Calculated properties

At the r2SCAN+U level, Cr$_4$AlO$_{12}$ (R3c, rhombohedral) shows a net magnetic moment of 0.00 μB/formula unit.
At the r2SCAN+rVV10 level, BiCsP$_2$S$_6$ (Pc, monoclinic) shows a net magnetic moment of 0.00 μB/formula unit.